DFT results

Formula & Space group & Functional & Result \\
\hline
Ba2In3Bi4 & Cmce & r²SCAN+rVV10 & maximum phonon frequency ω_max at the Gamma point (no NAC) 139 cm⁻¹; min. optical phonon freq. 19 cm⁻¹; frequency of Ba vibrating in phase with its periodic images 69.4 cm⁻¹ \\
OsN3F2 & P-1 & r²SCAN+rVV10 & maximum phonon frequency ω_max at the Gamma point (no NAC) 2209 cm⁻¹; Raman efficiency of the most intense line between 120 and 400 cm⁻¹ 185.9 10⁻⁹ per cm and steradian; area of the dominant Raman band in the 120–400 cm⁻¹ window normalised to the whole-spectrum area 6 %; combined scattering efficiency of all Raman peaks from 120 to 400 cm⁻¹ (longitudinal optical phonons omitted) 407.1 10⁻⁹ per cm and steradian \\
MgAs2O6 & P-31m & DFT-r2SCAN & maximum phonon frequency ω_max at the Gamma point (no NAC) 753 cm⁻¹; strength of the most intense infrared absorption line normalised to the summed strength of all lines 41 %; IR intensity of the strongest mode 2512 km/mol per formula unit; volume-normalized sum of all IR mode intensities 67.69 km/mol per Å³; frequency ω of the phonon with the highest infrared intensity 552 cm⁻¹ \\